Q: What does r2SCAN give for the cerium neodymium terbium nitride Ce2NdTb3N6 [No. 12]?
A: The net moment without the 4f moments of Nd and Tb is 0.00 μB per formula unit.